Calculated properties

Hf2Zr2S3Se5 (P3m1), +3% biaxial strain in the (0001) plane, other dimensions held | r2SCAN+D3(BJ) | mean distance to the nearest neighbour 2.641 Å | shortest distance from Hf to its first shell of neighbours 2.576 Å | longest distance from Hf to its first shell of neighbours 2.701 Å
ordered CdS0.5Se0.5 (I4_1/amd), (1 1 0) surface, 7.8 Å film | r2SCAN | mean distance to the nearest neighbour 2.594 Å | distance between the film's outermost nuclei 6.262 Å | shortest distance between two atoms 2.555 Å
NbRu5Al4 (P4/mmm), (110) surface, 8.6 Å film | r2SCAN | mean distance to the nearest neighbour 2.565 Å | distance between the film's outermost nuclei 6.749 Å | shortest distance between two atoms 2.526 Å
CdAl4P4Te (R3m), on the lattice of CdAl4P4Se | HSE06 | mean distance to the nearest neighbour 2.383 Å | mean distance from the Te site to its 4 nearest neighbours 2.687 Å
PbSb2O6-type calcium metaantimonate (P-31m), -4.5% biaxial strain in the (0001) plane, other dimensions held | PBEsol | mean distance to the nearest neighbour 2.004 Å | shortest distance from Sb to its first shell of neighbours 1.969 Å | longest distance from Sb to its first shell of neighbours 1.969 Å
CdI2-type hafnium ditelluride, +1.6% uniaxial strain along [11-20], other dimensions held | r2SCAN+D3(BJ) | mean distance to the nearest neighbour 2.877 Å | shortest distance from Te to its first shell of neighbours 2.877 Å | longest distance from Te to its first shell of neighbours 2.888 Å
Co6NbTa6 (R-3m), (10-11) surface, 4.2 Å film | PBEsol | mean distance to the nearest neighbour 2.440 Å | distance between the film's outermost nuclei 3.435 Å | shortest distance between two atoms 2.361 Å
V5Cr4Ni (P4/mmm), (101) surface, 5.7 Å film | r2SCAN | mean distance to the nearest neighbour 2.312 Å | distance between the film's outermost nuclei 4.768 Å | shortest distance between two atoms 2.242 Å
CHf3N2Zr (R3m), (11-20) surface, 6.4 Å film | r2SCAN | mean distance to the nearest neighbour 2.112 Å | distance between the film's outermost nuclei 4.943 Å | shortest distance between two atoms 2.022 Å
BaLaPt4 (F-43m), on the lattice of CaLaPt4 | r2SCAN | mean distance to the nearest neighbour 2.892 Å | mean distance from the Ba site to its 16 nearest neighbours 3.245 Å
Al2InNP2 (I-4m2), +1.5% shear strain between [100] and [001] | r2SCAN | mean distance to the nearest neighbour 2.203 Å | shortest distance from In to its first shell of neighbours 2.475 Å | longest distance from In to its first shell of neighbours 2.483 Å
CoCuPdPt (P4mm), spins up-up-down | PBEsol | mean distance to the nearest neighbour 2.597 Å